Computed values

At the a model fitted to full electron-phonon transport (PBEsol, on bands fitted to HSE06's) level, silicon (Si) shows a maximum n-type power factor (direction-averaged, from a model fitted to full matrix elements) of 130 μW/(cm K²).